{"compound": "BiGaTe", "space_group": "Cm", "method": "r2SCAN+rVV10", "nearest neighbours (Ga–Te) [Å]": 2.66, "nearest neighbours (Bi–Ga) [Å]": 2.71}